Calculated properties

According to r²SCAN, Al2GaTa (space group No. 139) has a r2SCAN electron-phonon resistivity at 300 K in the lowest-resistivity direction of 19.11 μΩ cm, a ratio of the largest to the smallest principal resistivity calculated with r2SCAN of 1.39, a phonon contribution to the resistivity at 77 K (Ziman formula, r2SCAN meta-GGA) of 2.53 μΩ cm, a temperature coefficient of the phonon-limited resistivity at 300 K in r2SCAN of 0.39 % per K, an electron mean free time in the Drude model at 300 K of 46.0 fs and a ħω_p (r²SCAN) of 2.25 eV.
At the r²SCAN level, AlBe3MgLi (space group No. 160) shows a r2SCAN electron-phonon resistivity at 300 K in the lowest-resistivity direction of 7.05 μΩ cm, a ratio of the largest to the smallest principal resistivity calculated with r2SCAN of 1.09, a phonon contribution to the resistivity at 77 K (Ziman formula, r2SCAN meta-GGA) of 0.29 μΩ cm, a phonon-limited TCR at 300 K of 0.48 % per K, a Drude mean free time of electrons at 300 K from the r2SCAN functional of 24.2 fs and a ħω_p (r²SCAN) of 5.21 eV.